First-principles data

PET-OMAD-S (machine-learned potential) gives PdAu (Pmma) a conventional cell volume of 62.90 Å³ and a number of atoms in the cell of 4.

r²SCAN gives TiYS$_3$ (Cmcm, no. 63) a conventional cell volume of 387.4 Å³ and a number of atoms in the cell of 20.

r²SCAN gives SnNi$_3$ (Pmmn, no. 59) a volume of the unit cell (Z = 2) of 100.5 Å³.

DFT-LDA gives WZnO$_4$ (I4$_1$/a, no. 88) (remark: doubtful: it relaxed to a cell whose proportions differ from the given one's by over 8%) a conventional cell volume of 246.1 Å³ and a number of formula units Z of 4.